CsPSeS2 (No. 71), T = 300 K
functional: r2SCAN+rVV10
frequency at 50% cumulative lattice thermal conductivity: 28 cm⁻¹
frequency at 90% cumulative lattice thermal conductivity: 93 cm⁻¹